Pt2AuBi2Te2 (R3m, no. 160), element: Pt by r2SCAN, with a core hole => average Pt 4f7/2 core-electron binding energy (CEBE) in the core-hole approach 71.89 eV, largest Pt 4f7/2 core-level shift between any two sites 0.80 eV